Computed values

crystal  symmetry  method  result
Mo₇Co  Im-3m, no. 229  r2SCAN+rVV10  cell volume V (16 atoms) 240.9 Å³
Hf₄Pt₂NiPdGe₄  Cm, no. 8  r²SCAN  cell volume V 441.7 Å³; number of formula units Z 2
Ba₃GaO  Pm-3m, no. 221  vdW-DF3-opt1  cell volume V (Z = 1) 153.3 Å³
CsAgLi2Sn2S4  Cm  r²SCAN  cell volume V (20 atoms) 594.8 Å³
Cs6Au2I2Br  C2/m  r2SCAN+rVV10  cell volume V 1214 Å³; number of atoms in the cell 22; volume per atom 55.19 Å³
PbHfO₂S  P4/mmm, no. 123  MACE-MPA-0 (machine-learned potential)  cell volume V 89.81 Å³; number of atoms in the cell 5
Au2CdGeS4  Amm2  BEEF-vdW  cell volume V (Z = 2) 391.9 Å³
Pb₄SiGe₃  R3m, no. 160  r2SCAN+rVV10  cell volume V (hexagonal axes) 713.6 Å³; number of formula units Z 3
YNiB₂  Amm2, no. 38  PBEsol  cell volume V 106.4 Å³; number of atoms in the cell 8; volume per atom 13.29 Å³
Mg2Ni2GeSi  P4/nmm  r²SCAN  cell volume V 182.5 Å³; number of atoms in the cell 12; volume per atom 15.21 Å³
HoRh₃Ge₇  R-3c, no. 167  r2SCAN+rVV10  cell volume V (hexagonal axes) 1089 Å³; number of formula units Z 6
Sr₃CaO₄  Pm-3m, no. 221  rigid-ion Morse (force field)  cell volume V 129.6 Å³; number of formula units Z 1